At the r²SCAN level, Si$_{39}$C$_{41}$ (#82) shows a unit cell volume of 1634 Å³, a number of formula units Z of 2 and a volume per atom of 10.21 Å³.

At the PET-OMat-S (machine-learned potential) level, CdZn$_{3}$Se$_{3}$Te (#44) shows a unit cell volume of 851.7 Å³ and a number of formula units Z of 4.

At the PET-MAD-S 1.6 (machine-learned potential) level, TiGeO4 (P63mc) shows a cell volume V (12 atoms) of 269.7 Å³ and a volume per atom of 22.47 Å³.

At the r²SCAN+rVV10 level, MoNF$_{3}$ (#2) shows a volume of the conventional unit cell (20 atoms) of 294.8 Å³ and a volume per atom of 14.74 Å³.

At the r²SCAN level, Ti$_{2}$SiGeO$_{8}$ (#44) shows a unit cell volume (24 atoms) of 228.1 Å³.

At the rev-vdW-DF2 level, CuInCl$_{4}$ (#82) shows a volume of the unit cell of 311.6 Å³ and a number of atoms in the cell of 12.

At the r²SCAN level, Ag$_{4}$Mg$_{2}$InGa (#123) shows a cell volume of 142.8 Å³, a number of formula units Z of 1 and a volume per atom of 17.85 Å³.

At the r²SCAN+rVV10 level, Cs$_{2}$AsTe$_{3}$ (#14) shows a cell volume of 1010 Å³, a number of atoms in the cell of 24 and a volume per atom of 42.10 Å³.

According to DFT-LDA, CsKRuF$_{6}$ (#216) has a unit-cell volume of 589.2 Å³, a number of formula units Z of 4 and a volume per atom of 16.37 Å³.

According to GGA-PBEsol, Mn4AlIn3 (I4/mmm) has a conventional cell volume of 247.0 Å³ and a number of formula units Z of 2.

At the GGA-PBE level, SmScSb (I4/mmm) shows a unit-cell volume of 322.1 Å³ and a number of formula units Z of 4.

According to r²SCAN, Sr$_{2}$RhZn$_{3}$Ge$_{4}$ (#115) has a unit cell volume (10 atoms) of 198.6 Å³.

According to GGA-PBEsol, Li$_{2}$TaBiO$_{6}$ (#146) has a unit cell volume (hexagonal axes, Z = 3) of 331.4 Å³.

According to GGA-PBEsol, Cu$_{5}$Ge (#12) has a unit-cell volume of 142.6 Å³, a number of atoms in the cell of 12 and a volume per atom of 11.89 Å³.

At the HSE level, LaPtZn (#187) shows a volume of the unit cell (3 atoms) of 67.80 Å³.

At the HSE06+D3 level, HfS3 (P21/m) shows a unit cell volume (Z = 2) of 164.5 Å³.